Computed values

monoclinic Ba3Sc2P4 in C2/c | DFT-r2SCAN | unit cell volume: 1051 Å³ | number of atoms in the cell: 36
tetragonal Ga2Al2PN3 in I-42m | DFT (LDA) | unit cell volume: 404.0 Å³ | number of formula units Z: 4